Computed values

formula & symmetry & case & method & result & experiment \\
\hline
trigonal ordered Mg$_{0.5}$Hg$_{0.5}$S & P3m1 & - & r²SCAN & excess energy of the non-polar reference phase over the polar crystal 97.7 meV atom⁻¹ & - \\
tetragonal HfO$_2$(001)/AlInAs$_2$(100) [zincblende (110)] stack, lattice match 2 & - & - & r²SCAN+rVV10 & separation work 1.26 J/m2; minimum atom–atom distance between film and substrate 1.80 Å; interface dipole -0.370 eV & - \\
orthorhombic CsCu$_2$Br$_3$(010) surface & Cmcm & terminated by Cs over Br & r²SCAN+rVV10 & surface energy σ 0.19 J/m2 & - \\
SrBi2O6 & P-31m & - & LDA & calculated band-gap energy 1.35 eV & optical gap = 1.93 eV (diffuse reflectance) \\